Calculations on the potassium indium fluoride K3InF7 (Cm) with r2SCAN shifted to the HSE06 gap yield a photon energy hν at the 1 per micron onset of direct absorption of 3.44 eV, a computed onset energy in excess of the band gap Eg of 0.04 eV, a photon energy hν at the 10 per micron onset of direct absorption of 3.55 eV, an absorption coefficient at 589 nm from direct transitions of 0.00 per μm and a limiting efficiency of a 0.5-micrometre-thick solar cell based on the direct absorption spectrum of 1.5 %. Calculations on the yttrium gold fluoride Y2Au5F21 (P2/c) with r2SCAN shifted to the HSE06 gap yield a photon energy hν at the 1 per micron onset of direct absorption of 4.33 eV, a computed onset energy in excess of the band gap Eg of 0.18 eV, a photon energy hν at the 10 per micron onset of direct absorption of 5.77 eV, an absorption coefficient at 589 nm from direct transitions of 0.00 per μm and a limiting efficiency of a 0.5-micrometre-thick solar cell based on the direct absorption spectrum of 0.0 %. With r2SCAN+rVV10 shifted to the HSE06 gap, we obtain for Mg2P2Se6 (R-3) a photon energy hν at the 1 per micron onset of direct absorption of 3.43 eV, a computed onset energy in excess of the band gap Eg of 0.42 eV, a photon energy hν at the 10 per micron onset of direct absorption of 3.70 eV, an absorption coefficient at 589 nm from direct transitions of 0.00 per μm and a limiting efficiency of a 0.5-micrometre-thick solar cell based on the direct absorption spectrum of 2.0 %. With r2SCAN+rVV10 shifted to the HSE06 gap, we obtain for the copper aluminum selenide CuAlSe2 (P42/m) a photon energy hν at the 1 per micron onset of direct absorption of 3.92 eV, a computed onset energy in excess of the band gap Eg of 0.53 eV, a photon energy hν at the 10 per micron onset of direct absorption of 4.20 eV, an absorption coefficient at 589 nm from direct transitions of 0.00 per μm and a limiting efficiency of a 0.5-micrometre-thick solar cell based on the direct absorption spectrum of 0.1 %. With r2SCAN shifted to the HSE06 gap, we obtain for CsRbAuH3 (P63/mmc) a photon energy hν at the 1 per micron onset of direct absorption of 3.43 eV, a computed onset energy in excess of the band gap Eg of 0.45 eV, a photon energy hν at the 10 per micron onset of direct absorption of 3.51 eV, an absorption coefficient at 589 nm from direct transitions of 0.00 per μm and a limiting efficiency of a 0.5-micrometre-thick solar cell based on the direct absorption spectrum of 1.4 %. Calculations on MnAl2I2Br6 (C2/m) with r2SCAN+U+rVV10 shifted to the HSE06 gap yield a photon energy hν at the 1 per micron onset of direct absorption of 4.65 eV, a computed onset energy in excess of the band gap Eg of 0.23 eV, a photon energy hν at the 10 per micron onset of direct absorption of 5.20 eV, an absorption coefficient at 589 nm from direct transitions of 0.00 per μm and a limiting efficiency of a 0.5-micrometre-thick solar cell based on the direct absorption spectrum of 0.0 %. Calculations on the rubidium bismuth beryllium sulfide RbBiBeS3 (P21/m) with r2SCAN+rVV10 shifted to the HSE06 gap yield a photon energy hν at the 1 per micron onset of direct absorption of 2.98 eV, a computed onset energy in excess of the band gap Eg of 0.36 eV, a photon energy hν at the 10 per micron onset of direct absorption of 3.67 eV, an absorption coefficient at 589 nm from direct transitions of 0.00 per μm and a limiting efficiency of a 0.5-micrometre-thick solar cell based on the direct absorption spectrum of 4.2 %. With r2SCAN shifted to the HSE06 gap, we obtain for the actinium silver molybdenum oxide AcAgMo2O8 (P-3m1) a photon energy hν at the 1 per micron onset of direct absorption of 4.84 eV, a computed onset energy in excess of the band gap Eg of 0.03 eV, a photon energy hν at the 10 per micron onset of direct absorption of 4.87 eV, an absorption coefficient at 589 nm from direct transitions of 0.00 per μm and a limiting efficiency of a 0.5-micrometre-thick solar cell based on the direct absorption spectrum of 0.0 %. With r2SCAN+U shifted to the HSE06 gap, we obtain for apatite-type Ba5Mn3O12Cl a photon energy hν at the 1 per micron onset of direct absorption of 3.61 eV, a computed onset energy in excess of the band gap Eg of 0.01 eV, a photon energy hν at the 10 per micron onset of direct absorption of 3.87 eV, an absorption coefficient at 589 nm from direct transitions of 0.00 per μm and a limiting efficiency of a 0.5-micrometre-thick solar cell based on the direct absorption spectrum of 0.8 %. With r2SCAN shifted to the HSE06 gap, we obtain for Gd2VO4(PO4) (I-4m2) a photon energy hν at the 1 per micron onset of direct absorption of 4.86 eV, a computed onset energy in excess of the band gap Eg of 0.21 eV, a photon energy hν at the 10 per micron onset of direct absorption of 5.24 eV, an absorption coefficient at 589 nm from direct transitions of 0.00 per μm and a limiting efficiency of a 0.5-micrometre-thick solar cell based on the direct absorption spectrum of 0.0 %. With r2SCAN+rVV10 shifted to the HSE06 gap, we obtain for C24H36N2O6 (P-1) a photon energy hν at the 1 per micron onset of direct absorption of 3.80 eV, a computed onset energy in excess of the band gap Eg of 0.04 eV, a photon energy hν at the 10 per micron onset of direct absorption of 3.91 eV, an absorption coefficient at 589 nm from direct transitions of 0.00 per μm and a limiting efficiency of a 0.5-micrometre-thick solar cell based on the direct absorption spectrum of 0.3 %. With r2SCAN+rVV10 shifted to the HSE06 gap, we obtain for the barium yttrium aluminum sulfide Ba2YAlS5 (Cmc21) a photon energy hν at the 1 per micron onset of direct absorption of 3.53 eV, a computed onset energy in excess of the band gap Eg of 0.51 eV, a photon energy hν at the 10 per micron onset of direct absorption of 4.61 eV, an absorption coefficient at 589 nm from direct transitions of 0.00 per μm and a limiting efficiency of a 0.5-micrometre-thick solar cell based on the direct absorption spectrum of 1.4 %.